CrMoTi₂ in Fm-3m by PBEsol (remark: not the ground state) -> elastic Debye temperature 340.1 K
GeIr₂NbSiTi in P3m1, periodic 1/1 multilayer by PBEsol -> elastic Debye temperature 397.7 K
Au3AlGa2Se6 in C2/m by PET-OMat-S (machine-learned potential) -> elastic Debye temperature 155.3 K
SrCa2Sb2 in P-3m1 by PBEsol -> elastic Debye temperature 212.4 K
CdSe₄SnZn in I-4 by PBEsol -> elastic Debye temperature 203.1 K
BaPdTe2 in I-4m2 by r²SCAN -> elastic Debye temperature 187.1 K
LiAg2SbSe4 in P-42m by AM05 -> elastic Debye temperature 104.8 K
Lu₆P₃Se₂Te in C2/m by PBEsol -> elastic Debye temperature 298.0 K